formula & space group & system & method & remark & formation enthalpy [eV] \\
\hline
Ti$_{4}$TaV$_{3}$C$_{4}$ & R3m, rhombohedral & neutral carbon vacancy defect (next to 3 Ti and 3 V), 24-atom supercell, referenced to the pure elements & HSE06 & doubtful: it includes the strain energy of another functional's geometry & 2.74 \\
YIrF$_{6}$ & R$\bar{3}$, rhombohedral & neutral fluorine vacancy defect, under fluorine-rich conditions & r²SCAN & - & 4.98 \\
PdAu$_{6}$Cu & P4/mmm, tetragonal & neutral gold vacancy defect (next to 8 Au and 4 Cu), 32-atom supercell, referenced to the pure elements & r²SCAN & - & 0.57 \\
MnFe$_{2}$PtNi$_{2}$ & Pmmm, orthorhombic & neutral platinum vacancy defect, 36-atom supercell, referenced to the pure elements & GGA-PBEsol & - & 2.55 \\
Bi$_{2}$In$_{2}$Te$_{5}$ & P$\bar{3}$m1, trigonal & neutral tellurium vacancy defect, under tellurium-rich conditions & r2SCAN+rVV10 & - & 0.23 \\
Ga$_{7}$PAs$_{5}$Sb & Cm, monoclinic & neutral arsenic vacancy defect (site 2 of 5), 42-atom supercell, referenced to the pure elements & r2SCAN+D3(BJ)-ATM & doubtful & 3.82 \\
CaCu5-type SrCu$_{5}$ & - & neutral strontium vacancy defect, under strontium-rich conditions & r²SCAN & - & 2.26 \\
Ba$_{4}$Sb$_{3}$ & I$\bar{4}$3d, cubic & neutral antimony self-interstitial, 28-atom cell, Ba-rich growth conditions & HSE06 & doubtful: it includes the strain energy of another functional's geometry & 2.10 \\
CaPbTe2 & R-3m & neutral Te vacancy, Te-rich & r2SCAN+rVV10 & - & 3.16 \\
Ag$_{2}$CdSnSe$_{2}$S$_{2}$ & Fmm2, orthorhombic & neutral sulfur vacancy defect, under sulfur-rich conditions & r2SCAN+rVV10 & - & 1.67 \\
Cd$_{3}$ZnS$_{4}$ & Cc, monoclinic & neutral hydrogen interstitial, 32-atom supercell, referenced to the pure elements & r2SCAN+rVV10 & doubtful: it includes the strain energy of another functional's geometry & 2.23 \\
Mg$_{9}$In$_{4}$ & I4/m, tetragonal & neutral indium vacancy defect, 39-atom cell, Mg-rich growth conditions & r2SCAN+SOC & doubtful: it includes the strain energy of another functional's geometry & 0.86 \\
SnGeSeTe & Pm & neutral Te-on-Sn antisite, 32-atom cell, from the pure elements & GGA-PBEsol & doubtful & 1.28 \\
Mg$_{3}$Rh$_{3}$Ge & R$\bar{3}$m, rhombohedral & neutral germanium vacancy defect, 28-atom supercell, referenced to the pure elements & OFR2 & doubtful: it includes the strain energy of another functional's geometry & 3.51 \\
In$_{7}$N$_{2}$PAs$_{4}$ & Imm2, orthorhombic & neutral nitrogen vacancy defect (site 1 of 2), 28-atom supercell, referenced to the pure elements & GAM & doubtful: it includes the strain energy of another functional's geometry & -0.12 \\
LaRh$_{3}$Ga$_{2}$ & P6/mmm, hexagonal & neutral carbon interstitial, 36-atom supercell, referenced to the pure elements & PET-OMAD-S (machine-learned potential) & - & 1.29 \\
Sc$_{5}$PdNi$_{4}$ & P4/mmm, tetragonal & neutral nickel vacancy defect (site 1 of 2), 40-atom supercell, referenced to the pure elements & GGA-PBEsol & - & 1.44 \\
TiRuIrSn & I-4m2 & neutral Ru-on-Sn antisite, 32-atom cell, from the pure elements & AM05 & doubtful: it includes the strain energy of another functional's geometry & 1.40 \\
Nb$_{5}$Te & Cmmm, orthorhombic & neutral tellurium vacancy defect, 24-atom cell, Nb-rich growth conditions & optB86b-vdW & doubtful: it includes the strain energy of another functional's geometry & 3.05 \\
In$_{4}$As$_{3}$S & I$\bar{4}$2m, tetragonal & neutral indium vacancy defect, under indium-rich conditions & r2SCAN+rVV10 & - & -0.81 \\
SrCaSi & Pnma, orthorhombic & neutral strontium vacancy defect, under strontium-rich conditions & r²SCAN & - & 2.79 \\
Mn4ZnGaC2 & P-6m2 & neutral Mn-on-Ga antisite, 32-atom cell, from the pure elements & r²SCAN & - & 0.58 \\
Nb$_{13}$Rh$_{3}$ & Amm2, orthorhombic & neutral niobium vacancy defect (site 5 of 7), 32-atom cell, Nb-rich growth conditions & MACE-MPA-0 (machine-learned potential) & - & 3.05 \\
InAlN$_{2}$ & Pna2$_{1}$, orthorhombic & neutral nitrogen vacancy defect, 4a site (0.06, 0.6, 0.35), N-rich conditions & r²SCAN & - & 3.05 \\